How well do first-principles methods describe B2 YMg (Pm-3m)?

### C12
| source | value | notes |
|---|---|---|
| rVV10 | 36.9 GPa | calculated |
| vdW-DF3-opt2 | 36.3 GPa | calculated |
| revPBE | 34.5 GPa | calculated |
| LDA | 40.1 GPa | calculated |
| PET-OMAD-S (machine-learned potential) | 35.35 GPa | calculated |
| PBE0 | 36.5 GPa | calculated |
| PBE | 36.2 GPa | calculated |
| SCAN | 37.6 GPa | calculated |
| MACE-MPA-0 (machine-learned potential) | 33.29 GPa | calculated |
| r²SCAN+D4 | 37.2 GPa | calculated |
| PBEsol | 38.08 GPa | calculated |
| r2SCAN | 35.78 GPa | calculated |
| vdW-DF2 | 35.3 GPa | calculated |
| HSE06 | 35.87 GPa | calculated |
| expt. | 36.4 GPa | - |

### C11
| source | value | notes |
|---|---|---|
| HSE06 | 60.76 GPa | calculated |
| r2SCAN | 60 GPa | calculated |
| RPBE | 51.7 GPa | calculated |
| rev-vdW-DF2 | 52.2 GPa | calculated |
| revTPSS | 56.2 GPa | calculated |
| HSE06+D3 | 62.8 GPa | calculated |
| LDA | 57.22 GPa | calculated |
| PBE0 | 62.3 GPa | calculated |
| LAK | 65.1 GPa | calculated |
| BLYP | 47.2 GPa | calculated |
| HSEsol | 61.1 GPa | calculated |
| PBE+D3 | 53.9 GPa | calculated |
| PBE | 52.7 GPa | calculated |
| PBEsol | 53.65 GPa | calculated |
| expt. | 53.3 GPa | - |

### Shear modulus
| source | value | notes |
|---|---|---|
| PBEsol | 21.2 GPa | calculated |
| LDA | 22.19 GPa | calculated |
| r²SCAN+D3 | 25.9 GPa | calculated |
| revTPSS | 23.6 GPa | calculated |
| PBE0 | 28 GPa | calculated |
| PET-OMAD-S (machine-learned potential) | 21.43 GPa | calculated |
| HSE06 | 27 GPa | calculated |
| PBE+D3 | 22.2 GPa | calculated |
| vdW-DF3-opt2 | 21.1 GPa | calculated |
| PET-OMat-S (machine-learned potential) | 21.87 GPa | calculated |
| BLYP | 17.7 GPa | calculated |
| vdW-DF2 | 19.3 GPa | calculated |
| PBE | 21.1 GPa | calculated |
| r2SCAN | 26 GPa | calculated |
| expt. | 26.8 GPa | Voigt average from measured stiffnesses |